Computed values

We ran DFT-PBEsol on hexagonal ScAuO₂ (P6₃/mmc) and found that its cell volume V (Z = 2) is 108.4 Å³.

When LiSbO3 (R3c) is calculated with DFT-HSE06, the unit-cell volume (hexagonal axes) is 305.1 Å³, the number of formula units Z is 6 and the volume per atom is 10.17 Å³.

We ran r2SCAN+rVV10 on β-SrUO₄ and found that its cell volume is 353.8 Å³ and its number of atoms in the cell is 24.

We ran TM on double perovskite Cs₂NaScBr₆ (Fm3̄m) and found that its unit-cell volume is 1318 Å³ and its number of atoms in the cell is 40.

When trigonal NbWSSe₃ (P3m1) is calculated with r2SCAN+D3(BJ), the unit cell volume (Z = 1) is 123.4 Å³.

When tetragonal CaAg₂As₂ (I4/mmm) is calculated with DFT-PBEsol, the conventional cell volume is 204.6 Å³ and the number of atoms in the cell is 10.

We ran DFT-r2SCAN on ZnO (F-43m) and found that its unit cell volume (Z = 4) is 94.72 Å³.

We ran r2SCAN+rVV10 on cubic PdSb₄O₆ (Fd3̄m) and found that its cell volume V (88 atoms) is 1375 Å³.

We ran Stillinger-Weber (force field) on hexagonal ZnS (P6₃mc) and found that its conventional cell volume is 553.0 Å³ and its number of formula units Z is 14.

We ran DFT-HSE06 on Ruddlesden-Popper Ba2ZrO4 (I4/mmm) and found that its conventional cell volume (14 atoms) is 235.3 Å³.

When Ca2Cu10H (Amm2) is calculated with DFT-r2SCAN, the cell volume V is 357.8 Å³ and the number of formula units Z is 2.

We ran DFT-PBEsol on monoclinic Ni₅Ge₃ (C2/c) and found that its unit cell volume (Z = 4) is 384.3 Å³.